With r²SCAN, we obtain for Fe6GeSi (P4/mmm) a net magnetic moment of 14.19 μB per formula unit.
Calculations on CoPtF6 (R-3) with HSE yield a net magnetic moment of 3.00 μB per formula unit.